Compound	Symmetry	Method	Result
RuIrZnGe	F-43m	r2SCAN	bare intraband plasma frequency ħω_p 6.55 eV; position of the lowest plasmon resonance 19.88 eV; absorptance averaged over the solar spectrum in the opaque limit 43 %; visible light transmittance of a 10 nm film 29 %; mean imaginary part of the interband dielectric function from 800 to 2500 nm 9.6
TiTeS	P2_1/m	r2SCAN+rVV10	bare intraband plasma frequency ħω_p 1.76 eV; lowest principal unscreened plasma frequency 0.68 eV; position of the lowest plasmon resonance 6.51 eV; absorptance averaged over the solar spectrum in the opaque limit 57 %; visible light transmittance of a 10 nm film 48 %; width of the hyperbolic frequency range 0.00 eV
Sr3Au2As4	C2/m	r2SCAN+rVV10	bare intraband plasma frequency ħω_p 1.91 eV; lowest principal unscreened plasma frequency 0.47 eV; position of the lowest plasmon resonance 13.01 eV; absorptance averaged over the solar spectrum in the opaque limit 57 %; visible light transmittance of a 10 nm film 34 %; width of the hyperbolic frequency range 0.29 eV
Mg2Ag8Au	C2/m	r2SCAN	bare intraband plasma frequency ħω_p 7.44 eV; lowest principal unscreened plasma frequency 7.32 eV; position of the lowest plasmon resonance 7.26 eV; −Re(ε)/Im(ε) at a wavelength of 633 nm 5.1; absorptance averaged over the solar spectrum in the opaque limit 13 %; visible light transmittance of a 10 nm film 52 %
Sr2PdAgN	P4/mmm	r2SCAN	bare intraband plasma frequency ħω_p 3.00 eV; lowest principal unscreened plasma frequency 2.38 eV; position of the lowest plasmon resonance 9.64 eV; absorptance averaged over the solar spectrum in the opaque limit 54 %; visible light transmittance of a 10 nm film 38 %; width of the hyperbolic frequency range 0.28 eV
Ni3PdTe8	C2/m	r2SCAN+rVV10	bare intraband plasma frequency ħω_p 4.31 eV; lowest principal unscreened plasma frequency 3.84 eV; position of the lowest plasmon resonance 17.90 eV; −Re(ε)/Im(ε) at a wavelength of 633 nm 0.30; absorptance averaged over the solar spectrum in the opaque limit 41 %; visible light transmittance of a 10 nm film 28 %
MgTa3Ru4	I4/mmm	r2SCAN	bare intraband plasma frequency ħω_p 3.39 eV; lowest principal unscreened plasma frequency 2.34 eV; position of the lowest plasmon resonance 15.73 eV; absorptance averaged over the solar spectrum in the opaque limit 46 %; visible light transmittance of a 10 nm film 15 %; width of the hyperbolic frequency range 0.00 eV
Zr4Ag5	I4/mmm	r2SCAN	bare intraband plasma frequency ħω_p 3.13 eV; lowest principal unscreened plasma frequency 2.94 eV; position of the lowest plasmon resonance 10.95 eV; absorptance averaged over the solar spectrum in the opaque limit 40 %; visible light transmittance of a 10 nm film 19 %; width of the hyperbolic frequency range 0.00 eV
AgInBi	Immm	r2SCAN+rVV10	bare intraband plasma frequency ħω_p 6.79 eV; lowest principal unscreened plasma frequency 5.85 eV; position of the lowest plasmon resonance 10.79 eV; −Re(ε)/Im(ε) at a wavelength of 633 nm 0.91; absorptance averaged over the solar spectrum in the opaque limit 23 %; visible light transmittance of a 10 nm film 16 %
ZrNiZn5	P4/mmm	r2SCAN	bare intraband plasma frequency ħω_p 4.77 eV; lowest principal unscreened plasma frequency 4.70 eV; position of the lowest plasmon resonance 13.98 eV; −Re(ε)/Im(ε) at a wavelength of 633 nm 0.08; absorptance averaged over the solar spectrum in the opaque limit 42 %; visible light transmittance of a 10 nm film 33 %
Sc4InAlN2	P-6m2	r2SCAN	bare intraband plasma frequency ħω_p 4.06 eV; lowest principal unscreened plasma frequency 1.36 eV; position of the lowest plasmon resonance 13.12 eV; absorptance averaged over the solar spectrum in the opaque limit 48 %; visible light transmittance of a 10 nm film 33 %; width of the hyperbolic frequency range 0.03 eV
RhCuAl2	Cmme	r2SCAN	bare intraband plasma frequency ħω_p 2.17 eV; lowest principal unscreened plasma frequency 1.97 eV; position of the lowest plasmon resonance 18.58 eV; threshold photon energy ħω_ib for interband absorption 0.43 eV; absorptance averaged over the solar spectrum in the opaque limit 48 %; visible light transmittance of a 10 nm film 17 %